formula; space group; functional; result
K3Au5In; Imma, #74; r²SCAN; "free-carrier plasma energy without interband screening 2.70 eV; lowest bare plasma energy over all polarisations 2.25 eV; −Re(ε)/Im(ε) at a wavelength of 633 nm 0.09; opaque-surface solar absorptance α_sol 46 %; fraction of daylight transmitted by a 10-nm-thick film 30 %; hyperbolic bandwidth 0.00 eV"
La2AgSn2; P4/mbm, #127; r²SCAN; "free-carrier plasma energy without interband screening 3.07 eV; lowest bare plasma energy over all polarisations 2.66 eV; energy of the lowest plasmon mode 11.95 eV; opaque-surface solar absorptance α_sol 51 %; fraction of daylight transmitted by a 10-nm-thick film 28 %; hyperbolic bandwidth 0.00 eV"